MgAg2 [I4/mmm] by DFT-r2SCAN => electronic DOS at the Fermi energy 0.29 per eV per atom
ZrRuIrGa [F-43m] by DFT-r2SCAN => electronic DOS at the Fermi energy 0.034 per eV per atom
CaRuZn3 [Cmcm] by DFT-r2SCAN => electronic DOS at the Fermi energy 0.44 per eV per atom
Ca2Os2I [P6_3/mmc] by r2SCAN+rVV10 => electronic DOS at the Fermi energy 0.22 per eV per atom